Computed values

- Ba3PoSe2 (P-3m1, trigonal): r²SCAN + spin-orbit coupling VB spin splitting 0.00 meV, valence-band spin-splitting constant 0.00 eV Å, conduction band spin-splitting energy 0.00 meV, coefficient α of the linear-in-k spin splitting in the conduction band 0.00 eV Å
- MoRh7 (P-6m2, hexagonal): r²SCAN formation energy per atom -0.10 eV/atom
- zinc-blende ZnSe, V(Zn)–Al(Zn): r²SCAN trap level E_t − E_v (0/-) 0.20 eV
- Cmce Bi2TeO6(010) on P42/nmc ZrO2(100): r²SCAN+rVV10 with HSE06 band edges valence band offset (Bi2TeO6 relative to ZrO2) 0.83 eV, conduction band offset (Bi2TeO6 relative to ZrO2) -1.90 eV
- C6H4N2S2 (P21/c): r²SCAN+rVV10 m_e* (DOS) 5.8 m_0, effective DOS N_c (T = 300 K) 3.5e+20 cm⁻³, gap to the next-higher conduction band 0.00 eV, hole effective mass 3.0 m_0, hole density-of-states effective mass 9.6 m_0, valence-band effective DOS at 300 K 7.4e+20 cm⁻³
- La3Tl2Sn5 (Cmmm): r²SCAN 5d-projected local density of states at the Fermi level per eV per lanthanum atom 0.53, 4f-projected local density of states at the Fermi level per eV per lanthanum atom 0.14, 6s-projected local density of states at the Fermi level per eV per thallium atom 0.071, 6p-projected local density of states at the Fermi level per eV per thallium atom 0.38, 5s-projected local density of states at the Fermi level per eV per tin atom 0.061, 5p-projected local density of states at the Fermi level per eV per tin atom 0.45
- Ge4Sn2S4TeSe (Cm, monoclinic): PBEsol softest optical mode frequency at q = 0 (negative if unstable) 36.00 cm^-1
- NiN2O2F4 (C2/m, monoclinic): r²SCAN+rVV10 incompressibility 54 GPa
- Li2Nd2Ge3 (Cmcm, orthorhombic): r²SCAN incompressibility 66 GPa
- La5PTe5 (C2/m, monoclinic): r²SCAN+rVV10 closest La–P contact distance 3.00 Å, closest La–Te contact distance 3.14 Å
- Lu3PO3 (C2/m, monoclinic): r²SCAN hole effective mass along the b axis 0.14 m_0, hole effective mass at 4° from the normal to the bc plane 3.3 m_0, m_h at 4° to [001] 7.3 m_0
- YScCmSbO7 (Imma): r²SCAN electric field gradient V_zz at Y -15.0 ×10²¹ V/m², EFG asymmetry (Y) 0.44, electric field gradient V_zz at Sc 4.80 ×10²¹ V/m², EFG asymmetry (Sc) 0.45, magnitude of e²qQ/h at the Sc site 25.6 MHz, frequency of the uppermost Sc NQR line 5.36 MHz